Within r2SCAN + spin-orbit coupling, Sc2Co3Ru [R-3m] is found to have an orbital moments (spins along c, Co) of 0.082 μB and an orbital moments (spins along a, Co) of 0.088 μB.
tetragonal MgNiPd2 [P4/mmm, No. 123] was studied in r2SCAN + spin-orbit coupling, where its orbital moments (spins along c, Ni) equals 0.042 μB and its orbital moments (spins along a, Ni) equals 0.087 μB.
Within r2SCAN + spin-orbit coupling, Fe6NiRh5 [Immm] is found to have an orbital moments (spins along b, Ni) of 0.039 μB and an orbital moments (spins along c, Ni) of 0.044 μB.
orthorhombic Sc4CoPt3 [Pmmm, No. 47] was studied in r2SCAN + spin-orbit coupling, where its orbital moments (spins along c, Co) equals 0.051 μB and its orbital moments (spins along b, Co) equals 0.050 μB.
Within r2SCAN + spin-orbit coupling, orthorhombic Sr4Y2Cu4Fe2O15 [Fmmm, No. 69] is found to have an orbital moments (spins along a, Cu) of 0.023 μB and an orbital moments (spins along b, Cu) of 0.022 μB.
tetragonal Sc3CoNi2 [P4/mmm, No. 123] was studied in r2SCAN + spin-orbit coupling, where its orbital moments (spins along c, Co) equals 0.040 μB, its orbital moments (spins along c, Ni) equals 0.009 μB and its orbital moments (spins along a, Co) equals 0.044 μB.
Within r2SCAN + spin-orbit coupling, cubic TaNi4Pd [F-43m, No. 216] is found to have an orbital moments (spins along a, Ni) of 0.010 μB.
NiPd2 [C2/m] was studied in r2SCAN + spin-orbit coupling, where its orbital moments (spins along b, Ni) equals 0.061 μB.
BaLu2CuO5 [Pnma] was studied in r2SCAN + spin-orbit coupling, where its orbital moments (spins along b, Cu) equals 0.025 μB and its orbital moments (spins along a, Cu) equals 0.035 μB.
Within r2SCAN + spin-orbit coupling, tetragonal LaCoPdSi2 [I-4m2, No. 119] is found to have an orbital moments (spins along c, Co) of 0.064 μB and an orbital moments (spins along [1 −1 0], Co) of 0.064 μB.
Within r2SCAN + spin-orbit coupling, tetragonal FeIr4Zn2Ge [P4/mmm, No. 123] is found to have an orbital moments (spins along a, Ir) of 0.010 μB.
Within r2SCAN + spin-orbit coupling, cubic NbCo4Cu [F-43m, No. 216] is found to have an orbital moments (spins along a, Nb) of -0.016 μB, an orbital moments (spins along a, Co) of 0.072 μB and an orbital moments (spins along a, Cu) of 0.005 μB.
orthorhombic FeNi2Au [Pmmm, No. 47] was studied in r2SCAN + spin-orbit coupling, where its orbital moments (spins along c, Ni) equals 0.046 μB.
Within r2SCAN + spin-orbit coupling, rhombohedral YTi2Co9 [R-3m, No. 166] is found to have an orbital moments (spins along c, Y) of -0.020 μB, an orbital moments (spins along c, Ti) of -0.027 μB, an orbital moments (spins along a, Y) of -0.010 μB and an orbital moments (spins along a, Ti) of -0.032 μB.
Within r2SCAN + spin-orbit coupling, Mg3CrHf2N6 [C2/m] is found to have an orbital moments (spins along b, Cr) of -0.025 μB.
Within r2SCAN + spin-orbit coupling, tetragonal Zr2Fe2Rh2GaAl [P-4m2, No. 115] is found to have an orbital moments (spins along c, Fe) of 0.050 μB and an orbital moments (spins along c, Rh) of 0.013 μB.
orthorhombic LaCo2Zn [Pmma, No. 51] was studied in r2SCAN + spin-orbit coupling, where its orbital moments (spins along a, Zn) equals -0.002 μB and its orbital moments (spins along b, Zn) equals -0.001 μB.
tetragonal VFe2Rh [P4/mmm, No. 123] was studied in r2SCAN + spin-orbit coupling, where its orbital moments (spins along c, V) equals -0.029 μB and its orbital moments (spins along a, V) equals -0.026 μB.
Within r2SCAN + spin-orbit coupling, Ca2CoNi2 [Immm] is found to have an orbital moments (spins along c, Co) of 0.064 μB, an orbital moments (spins along c, Ni) of 0.036 μB, an orbital moments (spins along a, Co) of 0.079 μB and an orbital moments (spins along a, Ni) of 0.026 μB.
Within r2SCAN + spin-orbit coupling, tetragonal Ni2RhPd [P4/mmm, No. 123] is found to have an orbital moments (spins along c, Ni) of 0.068 μB and an orbital moments (spins along a, Ni) of 0.058 μB.
cubic MnCoCuZn [F-43m, No. 216] was studied in r2SCAN + spin-orbit coupling, where its orbital moments (spins along a, Mn) equals 0.007 μB, its orbital moments (spins along a, Co) equals 0.053 μB and its orbital moments (spins along a, Cu) equals 0.008 μB.
tetragonal Cr4Ru [I4/m, No. 87] was studied in r2SCAN + spin-orbit coupling, where its orbital moments (spins along c, Ru) equals 0.040 μB.
Within r2SCAN + spin-orbit coupling, tetragonal NbCo2Ir [P4/mmm, No. 123] is found to have an orbital moments (spins along c, Co) of 0.035 μB, an orbital moments (spins along a, Nb) of -0.007 μB and an orbital moments (spins along a, Co) of 0.047 μB.
tetragonal LaFeGe3 [I4mm, No. 107] was studied in r2SCAN + spin-orbit coupling, where its orbital moments (spins along a, Fe) equals 0.064 μB.
Within r2SCAN + spin-orbit coupling, tetragonal VCrMn [I4mm, No. 107] is found to have an orbital moments (spins along c, V) of -0.019 μB and an orbital moments (spins along a, V) of -0.020 μB.
Within r2SCAN + spin-orbit coupling, orthorhombic YVFe10Co [Imm2, No. 44] is found to have an orbital moments (spins along a, V) of -0.029 μB, an orbital moments (spins along a, Co) of 0.074 μB, an orbital moments (spins along c, V) of -0.030 μB and an orbital moments (spins along c, Co) of 0.062 μB.
hexagonal Zr2Co3Ga [P6_3/mmc, No. 194] was studied in r2SCAN + spin-orbit coupling, where its orbital moments (spins along c, Co) equals 0.057 μB, its orbital moments (spins along a, Zr) equals -0.002 μB and its orbital moments (spins along a, Co) equals 0.080 μB.
rhombohedral Mg4MnNb3N8 [R-3m, No. 166] was studied in r2SCAN + spin-orbit coupling, where its orbital moments (spins along c, Nb) equals -0.002 μB and its orbital moments (spins along a, Nb) equals -0.002 μB.
tetragonal Nb2CrFe [P4/mmm, No. 123] was studied in r2SCAN + spin-orbit coupling, where its orbital moments (spins along c, Nb) equals -0.009 μB, its orbital moments (spins along c, Cr) equals 0.007 μB and its orbital moments (spins along c, Fe) equals 0.041 μB.
rhombohedral Nb3CrFe8 [R3m, No. 160] was studied in r2SCAN + spin-orbit coupling, where its orbital moments (spins along c, Cr) equals -0.031 μB and its orbital moments (spins along a, Cr) equals -0.031 μB.
tetragonal Cs2TcBrCl5 [I4mm, No. 107] was studied in r2SCAN + spin-orbit coupling, where its orbital moments (spins along a, Br) equals 0.003 μB.
Within r2SCAN + spin-orbit coupling, orthorhombic CoNi [Pnma, No. 62] is found to have an orbital moments (spins along b, Co) of 0.068 μB, an orbital moments (spins along b, Ni) of 0.041 μB, an orbital moments (spins along a, Co) of 0.069 μB and an orbital moments (spins along a, Ni) of 0.039 μB.